DFT results

Crystal	Symmetry	System	Theory	Result
Ag2 Mn1 Ni1 O4	#10	at 600 K	r2SCAN+U	lattice thermal conductivity κ_L 9.6 W/m-K; lattice contribution to thermal conductivity in the isotopically pure limit 9.6 W/m-K; polycrystalline lattice thermal conductivity (100 nm grain size) 7.1 W/m-K; phonon thermal diffusivity D_ph 2.9 mm²/s; ρc_v 3.29 MJ/(m³ K); C_v-weighted anharmonic phonon linewidth as % of frequency 2.3
CaPd3B	Pm-3m	-	DFT (PBEsol)	cell volume per atom 15.2 Å3/atom
In1 S4 U1	#10	-	r2SCAN+rVV10	distance between the nearest uranium and sulfur atoms 2.61 Å; distance between the nearest indium and sulfur atoms 2.64 Å
Fr2 Hg1 Te2	#12	-	r2SCAN+rVV10	formation energy from the elements -0.85 eV/atom